compound, symmetry, functional, average DOS within approximately ±0.2 eV of the Fermi level [states/eV per atom]
WRu3Si4, "R3, no. 146", LDA, 0.571